Computed values

| Formula | Symmetry | System | Functional | Result |
|---|---|---|---|---|
| BaS2O7 | P-1 | (01-1) surface, ending in O over S and 2 O, from the bulk band edges | hybrid DFT (HSE06) | surface electron affinity 2.71 eV |
| NaAmSe2 | R-3m | - | r²SCAN+rVV10 | sizes of spin moments (with spin-orbit coupling, Am) 5.79 μB; net spin moment (with spin-orbit coupling) 5.85 μB per formula unit |
| CsLiPuCl6 | P-31c, No. 163 | - | r²SCAN+rVV10 | magnetic moment 0.44 μB per atom |
| RbTl4I5 | Immm | - | r²SCAN shifted to the HSE06 gap + SOC | calculated onset above band gap 0.00 eV; onset of direct absorption at 10 per μm 3.16 eV; direct absorption at 589 nm 0.00 per μm; efficiency of an ideal solar cell 0.5 μm thick by direct absorption 10.8 % |